Simulation summary

formula	space group	method	formation energy relative to the convex hull [meV atom⁻¹]	E_coh per atom [eV per atom]	density of states at the Fermi energy [per eV per atom]	Sommerfeld parameter γ from the bare DOS at EF [mJ/(mol K²)]	ρ [g cm⁻³]
tetragonal Y5Ag	P4/mmm, no. 123	DFT-r2SCAN	49	3.97	0.97	13.68	5.04